First-principles data

crystal & symmetry & method & remark & B/G ratio & longitudinal wave velocity [km/s] & shear sound velocity [km/s] & Debye velocity [km/s] & Debye temperature [K] & theoretical minimum κ_L [W/m·K] \\
\hline
AsO2 (arsenic dioxide) & P-1 & r²SCAN+rVV10 & - & 1.46 & 3.88 & 2.32 & 2.57 & 324 & 0.85 \\
Cd5SSe4 & P3m1 & r²SCAN+rVV10 & - & 3.88 & 3.70 & 1.62 & 1.83 & 180 & 0.42 \\
Fe2SSe3 & Pm & r²SCAN & - & 1.22 & 6.39 & 4.00 & 4.40 & 523 & 1.3 \\
Mg4ZrTa3N8 (magnesium zirconium tantalum nitride) & R-3m & r²SCAN & metallic, and in good metals electrons carry most of the heat & 1.41 & 7.25 & 4.37 & 4.83 & 655 & 1.8 \\